Simulation summary

formula & space group & system & functional & result \\
\hline
Al4GaP3Se3 & Pmm2, No. 25 & - & DFT-r2SCAN & lowest zone-centre optic mode frequency (negative when imaginary) 55.40 cm⁻¹; mean electronic dielectric constant ε_∞ 6.688; n_∞ (orientational average) 2.586 \\
SrZn2F6 & C2/m, No. 12 & -1.2% biaxial strain in the (001) plane & DFT-r2SCAN & lowest zone-centre optic mode frequency (negative when imaginary) 76.48 cm⁻¹; mean electronic dielectric constant ε_∞ 2.158; n_∞ (orientational average) 1.469 \\
Pb3FeNb2O9 & P-3m1, No. 164 & on the lattice of Ba3FeNb2O9 & DFT-PBEsol & lowest zone-centre optic mode frequency (negative when imaginary) -90.82 cm⁻¹ \\
MoAl4 & R-3m, No. 166 & - & MACE-MPA-0 (machine-learned potential) & lowest zone-centre optic mode frequency (negative when imaginary) 75.59 cm⁻¹ \\
CdZnSeTe & R3m, No. 160 & - & PET-OMat-S+D3(BJ) (machine-learned potential) & lowest zone-centre optic mode frequency (negative when imaginary) 31.31 cm⁻¹ \\
ordered AlP0.8Sb0.2 & R3m, No. 160 & -0.5% biaxial strain in the (0001) plane & DFT-PBEsol & lowest zone-centre optic mode frequency (negative when imaginary) 46.54 cm⁻¹; isotropic average of the lattice thermal conductivity tensor at 300 K 22.83 W m-1 K-1; in-plane (⊥ c) lattice thermal conductivity at 300 K 30.44 W m-1 K-1; orientation-averaged phonon thermal conductivity at 300 K for isotopically pure material 22.95 W m-1 K-1 \\
Ag4Cd2InGa & Cmmm & - & DFT-PBEsol & lowest zone-centre optic mode frequency (negative when imaginary) 22.58 cm⁻¹ \\
Pt3Ni2Ag & P4/mmm, No. 123 & - & EAM (force field) & lowest zone-centre optic mode frequency (negative when imaginary) 52.67 cm⁻¹ \\